{"compound": "tetragonal Pd2NiFe2Mn2", "space_group": "I4mm", "method": "r2SCAN", "unit-cell volume (Z = 2) [Å³]": 180.5}
{"compound": "rhombohedral Ti3SrO6", "space_group": "R32", "method": "TPSS", "cell volume V (hexagonal axes, 30 atoms) [Å³]": 343.1}